Computed values

YFeTeO6 (space group P-31c) was studied in r2SCAN+U, where its elastic tensor component C11 equals 288 GPa, its elastic tensor component C12 equals 132 GPa, its elastic tensor component C13 equals 103 GPa, its elastic tensor component C33 equals 191 GPa, its elastic tensor component C44 equals 84.0 GPa and its elastic tensor component C15 equals 23.4 GPa. C14H12BrClOS (space group P1) was studied in r2SCAN+rVV10, where its elastic tensor component C24 equals 1.3 GPa, its elastic tensor component C25 equals -1.1 GPa, its elastic tensor component C26 equals 0.6 GPa, its elastic tensor component C34 equals -1.3 GPa, its elastic tensor component C35 equals 4.3 GPa and its elastic tensor component C36 equals 0.7 GPa. Within r2SCAN, Ca3AuIn3Si2 (space group P-62m) is found to have an elastic tensor component C11 of 113 GPa, an elastic tensor component C12 of 34.9 GPa, an elastic tensor component C13 of 33.5 GPa, an elastic tensor component C33 of 123 GPa and an elastic tensor component C44 of 49.6 GPa. O2RhF6 (space group P-1) was studied in r2SCAN+rVV10, where its elastic tensor component C34 equals -3.7 GPa, its elastic tensor component C35 equals -4.0 GPa and its elastic tensor component C36 equals 1.2 GPa. Within r2SCAN, CsVO5Se (space group P21) is found to have an elastic tensor component C46 of -3.4 GPa. Within r2SCAN, PbK2O3 (space group P63/mcm) is found to have an elastic tensor component C11 of 141 GPa, an elastic tensor component C12 of 56.9 GPa, an elastic tensor component C13 of 27.9 GPa, an elastic tensor component C33 of 120 GPa and an elastic tensor component C44 of 21.1 GPa. Within r2SCAN, Sn3Pd2Mg4 (space group C2/m) is found to have an elastic tensor component C44 of 29.3 GPa, an elastic tensor component C55 of 25.0 GPa, an elastic tensor component C66 of 27.3 GPa, an elastic tensor component C15 of 0.3 GPa, an elastic tensor component C25 of -1.5 GPa and an elastic tensor component C35 of -3.6 GPa. MnZnF4 (space group C2/c) was studied in r2SCAN+U, where its elastic tensor component C11 equals 149 GPa, its elastic tensor component C12 equals 17.3 GPa, its elastic tensor component C13 equals 65.9 GPa, its elastic tensor component C22 equals 96.9 GPa, its elastic tensor component C23 equals 38.9 GPa and its elastic tensor component C33 equals 150 GPa. Rh2CoV3 (space group Cmmm) was studied in r2SCAN, where its elastic tensor component C11 equals 263 GPa, its elastic tensor component C12 equals 178 GPa, its elastic tensor component C13 equals 174 GPa, its elastic tensor component C22 equals 258 GPa, its elastic tensor component C23 equals 177 GPa and its elastic tensor component C33 equals 342 GPa. Within r2SCAN+rVV10, C8HCsN4O2 (space group P-1) is found to have an elastic tensor component C45 of -3.1 GPa, an elastic tensor component C46 of -0.5 GPa and an elastic tensor component C56 of -0.5 GPa. Within r2SCAN, Sr3GeO5 (space group I4cm) is found to have an elastic tensor component C11 of 139 GPa, an elastic tensor component C12 of 41.6 GPa, an elastic tensor component C13 of 60.8 GPa, an elastic tensor component C33 of 138 GPa, an elastic tensor component C44 of 66.0 GPa and an elastic tensor component C66 of 48.1 GPa. Sr3Ag2Bi4 (space group C2/m) was studied in r2SCAN+rVV10, where its elastic tensor component C46 equals 7.8 GPa. Ga3Pd4La2Si (space group P-4m2) was studied in r2SCAN, where its elastic tensor component C11 equals 167 GPa, its elastic tensor component C12 equals 61.9 GPa, its elastic tensor component C13 equals 102 GPa, its elastic tensor component C33 equals 141 GPa, its elastic tensor component C44 equals 34.1 GPa and its elastic tensor component C66 equals 7.2 GPa. TaAg6F12 (space group R-3) was studied in r2SCAN, where its elastic tensor component C15 equals -0.1 GPa. Ga3Ir2Mg2 (space group C2/m) was studied in r2SCAN, where its elastic tensor component C46 equals 7.8 GPa. Within r2SCAN, In6LaCa (space group P4/mmm) is found to have an elastic tensor component C11 of 77.0 GPa, an elastic tensor component C12 of 34.3 GPa, an elastic tensor component C13 of 33.3 GPa, an elastic tensor component C33 of 78.0 GPa, an elastic tensor component C44 of 30.8 GPa and an elastic tensor component C66 of 28.5 GPa. AgNi3La2As4 (space group P-4m2) was studied in r2SCAN, where its elastic tensor component C11 equals 168 GPa, its elastic tensor component C12 equals 81.6 GPa, its elastic tensor component C13 equals 85.1 GPa, its elastic tensor component C33 equals 170 GPa, its elastic tensor component C44 equals 59.0 GPa and its elastic tensor component C66 equals 39.9 GPa. Within r2SCAN+rVV10, C12H12Cl4Cu2N6 (space group C2/c) is found to have an elastic tensor component C11 of 60.2 GPa, an elastic tensor component C12 of 19.3 GPa, an elastic tensor component C13 of 7.3 GPa, an elastic tensor component C22 of 12.8 GPa, an elastic tensor component C23 of 9.9 GPa and an elastic tensor component C33 of 40.5 GPa. Within r2SCAN, In12CuCa4 (space group Im-3m) is found to have an elastic tensor component C11 of 79.1 GPa, an elastic tensor component C12 of 30.5 GPa and an elastic tensor component C44 of 22.1 GPa. Within r2SCAN+rVV10, Y6CN2 (space group C2/m) is found to have an elastic tensor component C11 of 116 GPa, an elastic tensor component C12 of 35.1 GPa, an elastic tensor component C13 of 57.8 GPa, an elastic tensor component C22 of 181 GPa, an elastic tensor component C23 of 37.2 GPa and an elastic tensor component C33 of 148 GPa. Within r2SCAN, SrCu3Si (space group P4/nmm) is found to have an elastic tensor component C11 of 98.1 GPa, an elastic tensor component C12 of 71.6 GPa, an elastic tensor component C13 of 70.5 GPa, an elastic tensor component C33 of 119 GPa, an elastic tensor component C44 of 43.5 GPa and an elastic tensor component C66 of 53.6 GPa. Within r2SCAN, ZnAg2Y8 (space group C2/m) is found to have an elastic tensor component C11 of 84.7 GPa, an elastic tensor component C12 of 31.7 GPa, an elastic tensor component C13 of 37.2 GPa, an elastic tensor component C22 of 91.8 GPa, an elastic tensor component C23 of 35.1 GPa and an elastic tensor component C33 of 80.2 GPa. Within r2SCAN, Y5Se2S5 (space group C2/m) is found to have an elastic tensor component C11 of 121 GPa, an elastic tensor component C12 of 48.4 GPa, an elastic tensor component C13 of 57.4 GPa, an elastic tensor component C22 of 152 GPa, an elastic tensor component C23 of 40.8 GPa and an elastic tensor component C33 of 123 GPa. NaCo2(SO3)2(OH)·H2O (space group P-1) was studied in r2SCAN+U+rVV10, where its elastic tensor component C44 equals 18.3 GPa, its elastic tensor component C55 equals 24.6 GPa, its elastic tensor component C66 equals 28.2 GPa, its elastic tensor component C14 equals -10.8 GPa, its elastic tensor component C15 equals 3.1 GPa and its elastic tensor component C16 equals 7.5 GPa.